Compound  Space group  Method  Result
MoSnS2Te2  P-6m2  rev-vdW-DF2  conventional cell volume 141.8 Å³; number of atoms in the cell 6
hexagonal TiMoAl  P6_3/mmc  HSE06  conventional cell volume 92.35 Å³; number of atoms in the cell 6
bcc Ta  -  RPBE  conventional cell volume (2 atoms) 37.29 Å³
cubic K2SnH6  Fm-3m  r2SCAN  conventional cell volume 554.8 Å³; number of atoms in the cell 36
cubic MoP  F-43m  PBEsol  conventional cell volume 154.2 Å³; number of formula units Z 4
Ir4TeS5  P21212  r2SCAN+D4  conventional cell volume (20 atoms) 335.8 Å³; volume per atom 16.79 Å³
hexagonal Fe6GaBi  P-6m2  LDA  conventional cell volume 99.18 Å³; number of atoms in the cell 8
monoclinic Ca2C2At  C2/c  PBEsol  conventional cell volume (20 atoms) 448.5 Å³